Calculated properties

Ag2CdO4 (I41/a) was studied in DFT-r2SCAN, where its average volume per atom equals 12.4 Å³ per atom.
Within DFT-r2SCAN, the O 1s core level of SrGa4O7 (C2/c) (reference: IrO2, in space group 136) is found to have a core-level-to-VBM binding energy difference of 528.78 eV, a shift in binding energy of -1.22 eV, a ΔBE (initial-state contribution) of -3.30 eV and a BE shift due to core-hole screening of 2.08 eV.
Si on the N site in α-calcium silicon nitride (8c position, (x, y, z) = (0.15, 0.72, 0.04)) was studied in DFT-HSE06 (remark: further charges may be stable), where its (3+/+) thermodynamic transition level above the valence band edge equals 1.48 eV, its (3+/+) thermodynamic transition level below the conduction band edge equals 3.27 eV, its (+/0) thermodynamic transition level above the valence band edge equals 1.66 eV, its (+/0) thermodynamic transition level below the conduction band edge equals 3.09 eV, its (0/-) thermodynamic transition level above the valence band edge equals 2.31 eV and its (0/-) thermodynamic transition level below the conduction band edge equals 2.44 eV.
K3ErCl6 (P2_1/c) was studied in r2SCAN+rVV10, where its average partial charge on potassium by Bader partitioning equals 0.87 e, its average partial charge on erbium by Bader partitioning equals 2.12 e and its average partial charge on chlorine by Bader partitioning equals -0.79 e.
Within DFT-r2SCAN, YbZnSn (P6_3mc) is found to have a 5s orbital population per Sn atom (occupied states) of 1.3, a centroid of the occupied Sn 5s PDOS (EF = 0) of -8.03 eV, a 5p orbital population per Sn atom (occupied states) of 3.3 and a centroid of the occupied Sn 5p PDOS (EF = 0) of -2.78 eV.
Se53Ge33Te14 glass was studied in r2SCAN+rVV10 (remark: a learned potential made the glass), where its harmonic specific heat at 500 K equals 0.292 kJ/(kg K) and its harmonic specific heat at 600 K equals 0.294 kJ/(kg K).
Within DFT-r2SCAN, Cr4InAlC2 (P-6m2) is found to have a C11 of 245 GPa, a C12 of 76.1 GPa, a C13 of 47.1 GPa, a C33 of 243 GPa and a C44 of 84.7 GPa.
Within r2SCAN with HSE06 band edges, an O-site vacancy in MgPdPt2O6 (Cmmm) (Wyckoff position 8p at (0.21, 0.37, 0)) (remark: further charges may be stable) is found to have a number of unpaired electrons per defect of charge 0 of 0.00 and a number of unpaired electrons per defect of charge -1 of 1.
Within DFT-r2SCAN, ScHfGe2 (Amm2) is found to have an elastic shear modulus of 64.5 GPa, a modulus of elasticity in tension of 163 GPa, a Poisson ratio of 0.26, a density of 8.26 g/cm^3, a hydrostatic bulk modulus of 116 GPa and a universal anisotropy of 2.1.
PtTeS (C2/m) was studied in r2SCAN+rVV10, where its electric field gradient (EFG) Vzz at tellurium nuclei equals -6.64 ×10²¹ V/m², its Te quadrupolar asymmetry parameter ηQ equals 0.60, its electric field gradient (EFG) Vzz at sulfur nuclei equals -4.40 ×10²¹ V/m², its S quadrupolar asymmetry parameter ηQ equals 0.02, its unsigned quadrupole coupling constant (QCC) of S equals 7.38 MHz and its S NQR frequency ν_NQR (highest line) equals 3.69 MHz.
Sr4In2N (I4_1/amd) was studied in SOGGA (remark: doubtful: it includes the strain energy of another functional's geometry), where its formation energy from the elements equals -0.53 eV per atom.
cesium graphite (P6/mmm) was studied in DFT-r2SCAN, where its worst-axis resistivity scaling figure of merit ρ0 × λ equals 174 ×10⁻¹⁶ Ω m².
Within GW (G₀W₀@r2SCAN), CsNbF6 (R-3) is found to have a calculated VBM–CBM gap of 10.01 eV.
Within r2SCAN with HSE06 band edges, a native Si interstitial in barium tetragermanate-type BaSi4O9 (P321) is found to have a (4+/3+) thermodynamic transition level above the valence band edge of 3.84 eV, a (4+/3+) thermodynamic transition level below the conduction band edge of 2.61 eV, a (3+/2+) thermodynamic transition level above the valence band edge of 3.94 eV, a (3+/2+) thermodynamic transition level below the conduction band edge of 2.51 eV, a (2+/0) thermodynamic transition level above the valence band edge of 4.36 eV and a (2+/0) thermodynamic transition level below the conduction band edge of 2.09 eV.
Within r2SCAN+U, Ca3CoScO6 (R-3c) (at 300 K) is found to have a 100 × F_cubic/F_harmonic at classical thermal displacements of 13, a percentage share of four-phonon interactions in the scattering of heat-conducting phonons of 7 and a 100 × κC/(κP + κC) of 8.
Within DFT-PBEsol, LaCd2 (Fd-3m) is found to have a free-carrier plasma energy averaged over all directions of 3.825 eV, a (ρλ)_avg over directions of 17.15 10⁻¹⁶ Ω m², a VRH Poisson's ratio of 0.305, a longitudinal sound velocity vl (polycrystalline) of 3.428 km s⁻¹, a vt (polycrystal) of 1.815 km s⁻¹ and a Debye temperature from elastic constants of 206.8 K.